formula; space group; method; result
Y₄AuZn; P4/mmm; SCAN+rVV10; "conventional cell volume 158.4 Å³; number of atoms in the cell 6"
La4GeSi3; Pmm2; PET-MAD-S 1.6 (machine-learned potential); "unit cell volume 206.5 Å³; number of formula units Z 1"